SrFe2HfO6 in R3, #146 by DFT (r2SCAN) -> unit cell volume (hexagonal axes, 30 atoms) 352.7 Å³